Computed values

compound & space group & system & method & remark & result & observed \\
\hline
LaAuO$_2$ & R$\bar{3}$m, No. 166 & - & BLYP & - & frequency of the lowest Γ-point optical mode (negative values denote imaginary frequencies) 77.87 1/cm & - \\
Fr$_2$Au$_2$Tl & C2/c, No. 15 & - & r2SCAN meta-GGA & - & nearest-neighbour spacing d(Au–Au) 2.96 angstrom; d$_{NN}$(Au–Tl) 2.97 angstrom; d$_{NN}$(Fr–Au) 3.61 angstrom & - \\
Ag3ZrCl7 & Cm & - & r²SCAN+rVV10 & - & conduction-band effective mass along b 1.2 m0; electron effective mass at 6° from the normal to the ab plane 2.7 m0; effective mass of electrons at an angle of 6° to the crystallographic a axis 4.7 m0 & - \\
YRhGa2 & Cmcm & - & r2SCAN meta-GGA & metallic, and in good metals electrons carry most of the heat & Pugh ratio (K/G) 3.87; longitudinal sound velocity 4.34 km s⁻¹; v$_t$ 1.90 km s⁻¹; Debye sound velocity v$_D$ 2.15 km s⁻¹; Debye temperature θ$_D$ 244 K; κ$_{min}$ 0.66 W/(m K) & - \\
BaCa2Ga2 & C2/m & - & r2SCAN meta-GGA & - & nearest-neighbour spacing d(Ga–Ga) 2.66 angstrom; d$_{NN}$(Ca–Ga) 3.06 angstrom; d$_{NN}$(Ba–Ga) 3.64 angstrom & - \\
CaAg$_2$SnS$_4$ & I222, No. 23 & - & r2SCAN meta-GGA & - & ΔE(VB1–VB2) 1.76 eV & - \\
Pm-3m CsAu(110) on I-42d AgAlS2(101) & - & - & r²SCAN+rVV10 with HSE06 band edges & - & VBO (CsAu − AgAlS$_2$) 0.33 eV; CBO (CsAu − AgAlS$_2$) -1.79 eV & - \\
C14 Laves phase ScTc$_2$ & - & - & r2SCAN meta-GGA & - & elastic stiffness C11 248 GPa; elastic stiffness C12 200 GPa; elastic stiffness C13 155 GPa; elastic stiffness C33 291 GPa; elastic stiffness C44 31.8 GPa & - \\
CuAl$_x$Ga$_{1-x}$Te$_2$ (x = 0.5) & I$\bar{4}$2d, No. 122 & random mixed crystal & r²SCAN+rVV10 & - & volume per atom 27.0 Å3/atom & - \\
LaCoSi & P4/nmm & double counting: fixed, kelvin: 600 & r²SCAN+DMFT at 600 K with a fixed double counting, paramagnetic & - & DMFT gap in the paramagnetic phase 0.0 eV & - \\
La$_9$Al$_3$O$_2$ & P$\bar{3}$m1, No. 164 & - & r2SCAN meta-GGA & - & compression modulus 50 GPa & - \\
MnReB8 & P2/m & - & DFT (PBEsol) & - & net magnetic moment μ 0.06 μB/atom & - \\
La2SnO2 & I4/mmm & - & HSE06 hybrid DFT & - & calculated E$_{gap}$ 0.00 eV & - \\
dithorium oxide phosphate & Cmce, No. 64 & S incorporated on the O sublattice, site 8f at 0 0.05 0.62, in the growth that favours it most & r²SCAN with HSE06 band edges & further charges may be stable & formation energy for E$_F$ in the middle of the band gap 0.86 eV & - \\
LiTaO3 & P-1 & electrons & HSE06 + SOC & - & Seebeck coefficient S at T = 300 K and doping concentration 1e+18 cm⁻³ -779 μV/K; Seebeck coefficient S at T = 300 K and doping concentration 1e+19 cm⁻³ -580 μV/K; Seebeck coefficient S at T = 300 K and doping concentration 1e+20 cm⁻³ -383 μV/K; Seebeck coefficient S at T = 300 K and doping concentration 1e+21 cm⁻³ -191 μV/K & - \\
Sc2(SeO3)3 & P63/m & self-trapped electron & r2SCAN meta-GGA & - & trapping energy 0.52 eV; level position below the CBM 2.92 eV; lattice deformation energy 2.40 eV & - \\
BaV$_{13}$O$_{18}$ & P$\bar{1}$, No. 2 & - & r²SCAN+U & - & ΔE$_{hull}$ 0.0 meV per atom; density ρ 5.25 g cm⁻³ & - \\
La$_2$YInO$_6$ & P2$_1$/c, No. 14 & - & r2SCAN meta-GGA & - & mean net atomic charge of La from Bader analysis 2.13 e; mean net atomic charge of Y from Bader analysis 2.18 e; mean net atomic charge of In from Bader analysis 1.94 e; mean net atomic charge of O from Bader analysis -1.40 e & - \\
NiIr$_2$Cu & P4mm, No. 99 & - & r2SCAN meta-GGA & - & abs. cross section per particle volume (small sphere in water, 400–700 nm) 10 μm²/μm³; abs. cross section per particle volume (small sphere in water, 700–1350 nm) 2.1 μm²/μm³ & - \\
KCo$_5$S$_8$ & C2/m, No. 12 & - & r²SCAN + SOC & - & hole-band spin splitting 0.00 meV; spin-splitting parameter α of the valence band 0.00 eV Å; SOC-induced conduction-band spin splitting 0.00 meV; linear spin-splitting coefficient of the conduction band 0.00 eV Å & - \\
zinc-blende cadmium monosulfide & F$\bar{4}$3m, No. 216 & Ir incorporated on the Cd sublattice, 1 in 16 & HSE06 hybrid DFT & doubtful & substitution energy E$_{sub}$ 3.16 eV & - \\
Sr$_2$Pt$_3$Zn$_4$Sn & P$\bar{4}$m2, No. 115 & - & r2SCAN meta-GGA & - & mean net atomic charge of Sr from Bader analysis 1.42 e; mean net atomic charge of Pt from Bader analysis -1.26 e; mean net atomic charge of Zn from Bader analysis 0.23 e; mean net atomic charge of Sn from Bader analysis 0.03 e & - \\
HfSnS4 & P-3m1 & neutral Hf vacancy, 36-atom cell & HSE06+D3(BJ) & - & calculated widest band gap in the vicinity of the Fermi level 1.696 eV; calculated gap between the highest occupied and lowest unoccupied levels 1.696 eV & - \\
stannite copper cadmium tin sulphide & - & - & r2SCAN meta-GGA & - & principal component of the electric field gradient at the copper site -0.31 ×10²¹ V/m²; quadrupole asymmetry parameter for copper 0.00; Cu NQCC (absolute value) 1.67 MHz; frequency of the uppermost Cu NQR line 0.834 MHz; principal component of the electric field gradient at the cadmium site 1.45 ×10²¹ V/m²; quadrupole asymmetry parameter for cadmium 0.00 & - \\
Ba$_6$RhPtAu & P$\bar{3}$1c, No. 163 & - & r2SCAN meta-GGA & - & number of interstitial electrons per formula unit 0.13 & - \\
Cs3Y2HfS6 & C2/m & - & r²SCAN+rVV10 & - & formation energy per atom -2.00 eV atom⁻¹ & - \\
Ag5In4 & P-1 & (010) surface, 9.1 Å film & HSE06 hybrid DFT & - & work function Φ 4.19 eV & - \\
LaPt2 & Cmcm & - & r2SCAN meta-GGA & metallic, and in good metals electrons carry most of the heat & Pugh ratio (K/G) 3.65; longitudinal sound velocity 3.60 km s⁻¹; v$_t$ 1.61 km s⁻¹; Debye sound velocity v$_D$ 1.82 km s⁻¹; Debye temperature θ$_D$ 196 K; κ$_{min}$ 0.50 W/(m K) & LaPt2 (Fd-3m): Debye temperature 236 K \\
Ca2[B3O4(OH)4]Cl & P21/c & - & r2SCAN meta-GGA & - & d$_{NN}$(H–O) 0.96 angstrom; d$_{NN}$(B–O) 1.35 angstrom; d$_{NN}$(H–Cl) 2.15 angstrom; d$_{NN}$(Ca–O) 2.36 angstrom & - \\
lanthanum cobalt manganese oxide & P2$_1$/c, No. 14 & - & r²SCAN+U & - & onset of opposite-spin states below the top of the valence band 0.10 eV; fully spin-polarised energy range at the bottom of the conduction band 0.86 eV & - \\
PbPoTe & Fmmm, No. 69 & - & r²SCAN+rVV10 & - & volume per atom 34.3 Å3/atom & - \\
Y$_2$Fe$_5$Ni$_3$B$_2$ & P6mm, No. 183 & - & r2SCAN meta-GGA & - & G 86.4 GPa; E 218 GPa; Poisson's ratio (μ) 0.26; density ρ 7.03 g cm⁻³; inverse volume compressibility 151 GPa; universal elastic anisotropy index 0.06 & - \\